DFT results

r²SCAN+rVV10 gives VSb3Se8 (space group R-3m, no. 166) a magnitude of ms(V) with SOC of 1.75 Bohr magnetons and a total spin moment M_spin with spin–orbit coupling (SOC) of 1.93 μB per formula unit.

r2SCAN gives the radium iridium oxide RaIr2O6 (space group P-31m, no. 162) a magnitude of ms(Ir) with SOC of 0.00 Bohr magnetons.

r²SCAN+rVV10 gives the sodium bismuth uranium selenide NaBi2USe6 (space group R3, no. 146) a magnitude of ms(U) with SOC of 1.20 Bohr magnetons and a total spin moment M_spin with spin–orbit coupling (SOC) of 0.94 μB per formula unit.

r²SCAN+U gives the magnesium hafnium vanadium oxide MgHfV2O6 (space group P1, no. 1) a magnitude of ms(V) with SOC of 1.50 Bohr magnetons.

r²SCAN+rVV10 gives gadolinium polonide (space group P-6m2, no. 187) a magnitude of ms(Gd) with SOC of 7.40 Bohr magnetons and a total spin moment M_spin with spin–orbit coupling (SOC) of 7.93 μB per formula unit.

r2SCAN gives YbOSe (space group P4/nmm) a magnitude of ms(Yb) with SOC of 0.56 Bohr magnetons and a total spin moment M_spin with spin–orbit coupling (SOC) of 0.59 μB per formula unit.

r²SCAN+U predicts that Na2Np2O7 (space group P21/c) has a magnitude of ms(Np) with SOC of 0.79 Bohr magnetons.

r2SCAN predicts that Mn2Co2NiIrAl2 (space group P-4m2, no. 115) has a magnitude of ms(Mn) with SOC of 3.29 Bohr magnetons, a magnitude of ms(Co) with SOC of 1.24 Bohr magnetons, a magnitude of ms(Ni) with SOC of 0.62 Bohr magnetons and a total spin moment M_spin with spin–orbit coupling (SOC) of 9.10 μB per formula unit.

r²SCAN+U gives K3Ba2UO6 (space group C2/m) a magnitude of ms(U) with SOC of 0.84 Bohr magnetons and a total spin moment M_spin with spin–orbit coupling (SOC) of 0.94 μB per formula unit.

r2SCAN predicts that the copper nickel tin sulfide CuNi3Sn2S8 (space group Imm2, no. 44) has a magnitude of ms(Ni) with SOC of 1.13 Bohr magnetons and a total spin moment M_spin with spin–orbit coupling (SOC) of 1.00 μB per formula unit.

r2SCAN predicts that the Ti-Ni-Pt compound TiNi5Pt6 (space group C2/m, no. 12) has a magnitude of ms(Ti) with SOC of 0.16 Bohr magnetons, a magnitude of ms(Pt) with SOC of 0.24 Bohr magnetons and a total spin moment M_spin with spin–orbit coupling (SOC) of 5.22 μB per formula unit.

r²SCAN+U+rVV10 gives the lithium thallium iron bromide LiTlFeBr4 (space group I-4, no. 82) a magnitude of ms(Fe) with SOC of 3.57 Bohr magnetons.

r²SCAN+rVV10 gives the cesium cerium telluride CsCeTe2 (space group P63/mmc, no. 194) a magnitude of ms(Ce) with SOC of 1.04 Bohr magnetons.

r2SCAN gives the Y-Zn-Sn compound Y3Zn3Sn2 (space group Cmcm, no. 63) a magnitude of ms(Y) with SOC of 0.19 Bohr magnetons and a total spin moment M_spin with spin–orbit coupling (SOC) of 1.52 μB per formula unit.

r²SCAN+U gives the magnesium mercury nickel fluoride MgHgNiF6 (space group P-31c, no. 163) a magnitude of ms(Ni) with SOC of 1.74 Bohr magnetons.

r2SCAN predicts that the sodium lead palladium fluoride NaPbPdF6 (space group P42nm, no. 102) has a magnitude of ms(Pd) with SOC of 0.63 Bohr magnetons and a total spin moment M_spin with spin–orbit coupling (SOC) of 1.00 μB per formula unit.

r²SCAN+U predicts that Tl2NiPtO6 (space group C2/m) has a magnitude of ms(Ni) with SOC of 1.67 Bohr magnetons.

r2SCAN predicts that Gd2Cu(SO4)2(TeO3)2 (space group P-1, no. 2) has a magnitude of ms(Gd) with SOC of 6.84 Bohr magnetons and a magnitude of ms(Cu) with SOC of 0.69 Bohr magnetons.

r2SCAN gives the Ti-Ta-Nb compound TiTaNb (space group P3m1, no. 156) a magnitude of ms(Ti) with SOC of 0.33 Bohr magnetons.

r2SCAN predicts that the chromium nickel antimonide CrNi14Sb (space group P4/mmm, no. 123) has a magnitude of ms(Cr) with SOC of 2.83 Bohr magnetons and a total spin moment M_spin with spin–orbit coupling (SOC) of 4.43 μB per formula unit.

r²SCAN+U gives the thallium manganese vanadium fluoride TlMnVF6 (space group C2, no. 5) a magnitude of ms(Mn) with SOC of 4.27 Bohr magnetons, a magnitude of ms(V) with SOC of 1.55 Bohr magnetons and a total spin moment M_spin with spin–orbit coupling (SOC) of 7.00 μB per formula unit.

r2SCAN gives the iron nickel gold nitride FeNi2AuN (space group P4/mmm, no. 123) a magnitude of ms(Fe) with SOC of 2.74 Bohr magnetons.

r²SCAN+U+rVV10 predicts that the lead manganese chloride Pb2MnCl6 (space group P42/mnm, no. 136) has a magnitude of ms(Mn) with SOC of 4.49 Bohr magnetons.

r2SCAN predicts that the Fe-Ni-Ir compound FeNiIr (space group Imm2, no. 44) has a magnitude of ms(Fe) with SOC of 3.01 Bohr magnetons.

r2SCAN predicts that TlAg2MnS4 (space group I-42m) has a magnitude of ms(Mn) with SOC of 2.47 Bohr magnetons and a total spin moment M_spin with spin–orbit coupling (SOC) of 2.00 μB per formula unit.

r²SCAN+U predicts that KU2(PO4)3 (space group R-3c) has a magnitude of ms(U) with SOC of 1.59 Bohr magnetons and a total spin moment M_spin with spin–orbit coupling (SOC) of 3.79 μB per formula unit.

r2SCAN predicts that the lanthanum plutonium hydride LaPu2H8 (space group Immm, no. 71) has a magnitude of ms(Pu) with SOC of 4.28 Bohr magnetons.

r²SCAN+U predicts that the rubidium thallium neptunium bromide Rb2TlNpBr6 (space group P21/c, no. 14) has a magnitude of ms(Np) with SOC of 3.65 Bohr magnetons and a total spin moment M_spin with spin–orbit coupling (SOC) of 3.88 μB per formula unit.

r²SCAN+U gives the potassium manganese neptunium oxide K4MnNp3O12 (space group Im-3m, no. 229) a magnitude of ms(Mn) with SOC of 4.29 Bohr magnetons and a magnitude of ms(Np) with SOC of 1.00 Bohr magnetons.

r²SCAN+U predicts that the thallium copper ruthenium fluoride Tl2Cu3RuF12 (space group C2/m, no. 12) has a magnitude of ms(Cu) with SOC of 0.80 Bohr magnetons, a magnitude of ms(Ru) with SOC of 1.18 Bohr magnetons and a total spin moment M_spin with spin–orbit coupling (SOC) of 2.99 μB per formula unit.

r²SCAN+U+rVV10 predicts that TlMgTiBr6 (space group Cc) has a magnitude of ms(Ti) with SOC of 0.89 Bohr magnetons and a total spin moment M_spin with spin–orbit coupling (SOC) of 1.00 μB per formula unit.

r2SCAN gives the lanthanum bismuth copper oxide La3BiCu2O8 (space group P4mm, no. 99) a magnitude of ms(Cu) with SOC of 0.46 Bohr magnetons.